Computed values

In in place of Ge at the interface of GeO2 on Ge(001), 1.55×10¹⁴ per cm² / r2SCAN (remark: a nearly equal site gives another shift; includes band bending; a lone dopant may differ; an idealized interface; this method failed its lab check) / ΔV_dopant (electron energy, GeO2 − Ge): 0.11 eV